First-principles data

Nb$_{6}$InSn intermetallic (Pm$\bar{3}$) / MS2 / volume of the conventional unit cell 146.9 Å³ / number of atoms in the cell 8 / volume per atom 18.37 Å³
Ba4TeS3 (Pm-3m) / PBEsol / volume of the conventional unit cell 276.3 Å³ / number of formula units Z 1
PbAl2S4 (Cccm) / r2SCAN / volume of the conventional unit cell 654.9 Å³ / number of atoms in the cell 28
Ge3SSeTe (P3m1) / PBEsol / volume of the conventional unit cell 133.9 Å³ / number of formula units Z 1 / volume per atom 22.32 Å³
BaSrLi (I4mm) / HISS / volume of the conventional unit cell (Z = 2) 300.2 Å³ / volume per atom 50.03 Å³
B20 PdGa / PET-MAD (a learned potential that was trained on r2SCAN), at its own relaxed structure and not DFT's / volume of the conventional unit cell (Z = 4) 117.6 Å³
MnIrAs (P21/m) / r2SCAN / volume of the conventional unit cell (6 atoms) 95.46 Å³
zirconium titanium oxide Zr$_{2}$TiO$_{6}$ (P4$_{2}$/mnm) / r2SCAN / volume of the conventional unit cell 216.0 Å³ / number of atoms in the cell 18